Computed values

At the r2SCAN level, Nd10S19 (space group P42/n) shows a dNN(S–S) of 2.14 Å and a shortest Nd–S bond length of 2.86 Å.